Simulation summary

## hexagonal K₅AuAs₂ (P6₃/mmc, hexagonal)
r2SCAN+rVV10 results
remark: elastically unstable
elastic constant (C11): 36.1 GPa
elastic constant (C12): 16.2 GPa
elastic constant (C13): 6.5 GPa
elastic constant (C33): 53.5 GPa
elastic constant (C44): -1.2 GPa

## tetragonal indium sulphide (I4₁md, tetragonal), (101) facet
r2SCAN+rVV10 results
surface energy: 0.5 J/m2

## tetragonal TbCu₂Si₂ (I4/mmm, tetragonal)
DFT-r2SCAN results
mean Bader basin volume (Tb): 16.3 Å³
mean Bader basin volume (Cu): 13.8 Å³
mean Bader basin volume (Si): 17.0 Å³

## rhombohedral Bi₂GeTe₄ (R3̄m, rhombohedral), n-type carriers
HSE06 + spin-orbit coupling results
highest power factor over relaxation time (with a coefficient of at least 100 microvolt per K, 300 K): 2.5 ×10¹⁰ W/(m K² s)
highest power factor over relaxation time (with a coefficient of at least 100 microvolt per K, 600 K): 6.9 ×10¹⁰ W/(m K² s)
highest power factor over relaxation time (with a coefficient of at least 100 microvolt per K, 900 K): 24 ×10¹⁰ W/(m K² s)

## tetragonal Si₃Ge (112) [diamond structure (110)] on cubic LaAlO₃ (110)
r2SCAN+rVV10 results
work of separation: 1.99 J/m²
shortest distance across: 1.75 Å
interface dipole: 2.52 eV

## BN (Fmm2), +4.5% shear strain between [100] and [010]
r2SCAN+rVV10 results
mean distance to the nearest neighbour: 1.443 Å
shortest distance from N to its first shell of neighbours: 1.443 Å
longest distance from N to its first shell of neighbours: 1.444 Å

## CaFeCoSi2 (I-4m2)
DFT-r2SCAN results
mean Bader basin volume (Ca): 12.4 Å³
mean Bader basin volume (Fe): 14.0 Å³
mean Bader basin volume (Co): 14.7 Å³
mean Bader basin volume (Si): 17.3 Å³

## triclinic C₁₂H₁₂CdN₄O₅S (P1̄, triclinic)
r2SCAN+rVV10 results
energy above hull: 203 meV/atom
cohesive energy: 4.89 eV/atom
density: 1.94 g/cm³